DFT results

Au2WS4 in P222 by rev-vdW-DF2 => cell volume V (7 atoms) 164.3 Å³
tetragonal CoNi2RuSi8 in #123 by PET-OMat-S (machine-learned potential) => cell volume V 163.8 Å³, number of formula units Z 1
hexagonal AgIn in #187 by DFT (PBE) => cell volume V (2 atoms) 42.86 Å³, volume per atom 21.43 Å³
Cu2OF2 in C2/m by DFT (LDA) => cell volume V (Z = 4) 217.0 Å³
BaSiN2 in Cmce by r2SCAN+rVV10 => cell volume V (Z = 8) 481.9 Å³
hexagonal N2SbSnTi4 in #187 by DFT (r2SCAN) => cell volume V (Z = 1) 116.2 Å³, volume per atom 14.53 Å³
tetragonal HfSc3Zn4 in #123 by DFT (r2SCAN) => cell volume V 145.9 Å³, number of formula units Z 1
RbPN2 in Fd-3m by PET-MAD-S 1.6 (machine-learned potential) => cell volume V (32 atoms) 418.7 Å³
monoclinic Bi3O2S4Sb in #8 by DFT (r2SCAN) => cell volume V (Z = 2) 455.6 Å³
monoclinic C2H3N5O2 in #14 by r2SCAN+rVV10 => cell volume V (Z = 4) 476.2 Å³
Cs4Ca2TeS3 in Cm by HSE12 => cell volume V 826.2 Å³, number of formula units Z 2
Sc5Al3N8 in R-3m by DFT (r2SCAN) => cell volume V (hexagonal axes) 492.2 Å³, number of formula units Z 3
orthorhombic As2HgSr2 in #36 by hybrid DFT (HSE06) => cell volume V (20 atoms) 578.7 Å³, volume per atom 28.93 Å³
rhombohedral IrNiSr2 in #160 by HSE06+D3(BJ) => cell volume V (hexagonal axes, 12 atoms) 339.0 Å³
orthorhombic MgSe4Sn2Sr in #65 by DFT (r2SCAN) => cell volume V (16 atoms) 422.5 Å³, volume per atom 26.41 Å³
tetragonal AuFePd2 in #123 by PET-OMat-S (machine-learned potential) => cell volume V 60.95 Å³, number of atoms in the cell 4
hexagonal B6BeMgTi in #183 by DFT (PBE) => cell volume V (9 atoms) 76.14 Å³
orthorhombic AgLi2Na2Rb3Te4 in #42 by hybrid DFT (HSE06) => cell volume V 1623 Å³, number of formula units Z 4, volume per atom 33.81 Å³
B2 CoGa in #221 by DFT (PBEsol) => cell volume V (2 atoms) 22.90 Å³
YScIn2N4 in Cm by PET-OMAD-S (machine-learned potential) => cell volume V 202.5 Å³, number of atoms in the cell 16
Ag2In2GeS6 in Cc by DFT (r2SCAN) => cell volume V (Z = 4) 1039 Å³, volume per atom 23.61 Å³
monoclinic Cl5In in #10 by r2SCAN+rVV10 => cell volume V 164.4 Å³, number of atoms in the cell 6
PdPt in Cmmm by DFT (r2SCAN) => cell volume V (12 atoms) 183.4 Å³
tetragonal Bi4LiPt3Sr2 in #115 by PET-OMAD-S (machine-learned potential) => cell volume V 250.5 Å³, number of formula units Z 1, volume per atom 25.05 Å³
hexagonal CdN2W in #186 by BEEF-vdW => cell volume V (Z = 2) 100.7 Å³
monoclinic N4Nb3O4Ta in #8 by DFT (PBEsol) => cell volume V 320.9 Å³, number of formula units Z 2
YScAl2N4 in I-4m2 by DFT (r2SCAN) => cell volume V 175.6 Å³, number of formula units Z 2
CaCdUF8 in I-4m2 by r2SCAN+U => cell volume V (Z = 2) 328.0 Å³
HfCoSn in F-43m by DFT (r2SCAN) => cell volume V 227.4 Å³, number of atoms in the cell 12, volume per atom 18.95 Å³
rhombohedral Ag2O11Ta4 in #167 by DFT (r2SCAN) => cell volume V (hexagonal axes, 102 atoms) 1235 Å³
cubic C3Ge5 in #215 by GFN1-xTB (tight binding) => cell volume V 122.5 Å³, number of atoms in the cell 8
orthorhombic Ge2Ni3 in #51 by DFT (r2SCAN) => cell volume V (10 atoms) 125.1 Å³